Simulation summary

cubic W3Pb (space group Pm-3n) / DFT (r2SCAN) / density ρ: 18.17 g/cc / average distance from each atom to its closest neighbor: 2.664 Å / unit cell dimension a: 5.176 Å / average bond length from Pb to its 12 closest atoms: 2.893 Å
Pm-3m HoMg(100) on I41md NbAs(001) / r2SCAN+rVV10 / closest atomic contact across the interface: 3.00 Å
orthorhombic IrWO5 (space group Amm2), F on the O site (F_O) (next to 2 Ir and 1 W), 1 out of 20 / DFT-PBEsol / ΔE_sub: 0.25 eV
tetragonal Zr3Mn2Fe (space group P4/mmm) / DFT (r2SCAN) / unscreened Drude plasma energy: 4.87 eV / unscreened plasma energy (minimum over polarisation directions): 3.92 eV / lowest plasmon energy: 16.24 eV / negative of the ratio of the real to the imaginary part of the permittivity at 633 nm: 0.06 / solar-weighted absorptance of an optically thick sample: 42 % / visible light transmittance of a 10 nm film: 33 %
tetragonal TaNb2C3 (space group I4/mmm) / DFT (r2SCAN) / density ρ: 9.95 g/cc / formation energy with respect to competing phases: 11 meV/atom / energy of cohesion: 7.94 eV atom⁻¹ / total density of states (TDOS) at EF: 0.28 per eV per atom
Sr3As2 (space group P-3m1), (0001) surface, 13.5 Å film / DFT-PBEsol / E_surf: 0.43 J/m²
NaNpO4 (space group Cmmm) / r2SCAN shifted to the HSE06 gap / long-wavelength refractive index: 2.15 / high-frequency dielectric constant: 4.64 / refractive index n (λ = 589 nm): 2.30 / static electronic birefringence: 0.614 / Δn(589 nm): 0.801 / Abbe's number: 8.3
Si3N4 (space group P63/m), Be migration by the interstitial mechanism, β-phase, charge +2 / DFT (r2SCAN) / ΔEm ([0 0 1] direction): 0.32 eV / 3D migration energy Em (upper bound): 1.18 eV
cubic ZrZnCuIn (space group F-43m) / DFT-PBEsol / lowest zone-center optical phonon frequency (negative if imaginary): 129.2 cm⁻¹ / λep: 0.380 / 300 K electron mean free path: 7.228 nm
rhombohedral Y3S2 (space group R-3m) / DFT (r2SCAN) / net magnetic moment μ: 0.23 Bohr magnetons per atom
B1 DyAs / DFT (r2SCAN) / absorption cross section per particle volume (C_abs/V) for a small sphere immersed in water, 400 to 700 nm: 12 μm²/μm³ / absorption cross section per particle volume (C_abs/V) for a small sphere immersed in water, 700 to 1350 nm: 4.4 μm²/μm³
monoclinic SnIrSe3 (space group P2_1/m) / r2SCAN+rVV10 / partial DOS of Sn 5s states at EF per eV and Sn atom: 0.23 / partial DOS of Sn 5p states at EF per eV and Sn atom: 0.21 / partial DOS of Ir 5d states at EF per eV and Ir atom: 0.34 / partial DOS of Se 4p states at EF per eV and Se atom: 0.28
cubic Ra2BiScO6 (space group Fm-3m) / r2SCAN+SOC / energy separation of the spin-split valence bands: 0.00 meV / α (VB spin splitting): 0.00 eV Å / conduction band spin-splitting energy: 0.00 meV / linear spin-splitting coefficient of the conduction band: 0.00 eV Å
Mn5Sn7 (space group I4mm), (100) surface, ending in half a plane of Mn over half a plane of Sn and Mn3Sn3 / DFT (r2SCAN) / WF: 4.32 eV
trigonal Bi2STeBr2 (space group P3m1), lattice parameters set to Bi2STeCl2 values / DFT (LDA) / lowest zone-center optical phonon frequency (negative if imaginary): 32.93 cm⁻¹
AuSn4Se2S (space group P2/m) / r2SCAN+rVV10 / unscreened Drude plasma energy: 4.72 eV / unscreened plasma energy (minimum over polarisation directions): 4.55 eV / lowest plasmon energy: 15.81 eV / negative of the ratio of the real to the imaginary part of the permittivity at 633 nm: 0.16 / solar-weighted absorptance of an optically thick sample: 36 % / visible light transmittance of a 10 nm film: 19 %